* Na₂CuHgF₈ (No. 2): r2SCAN meta-GGA magnetic moment per atom 0.08 μB/atom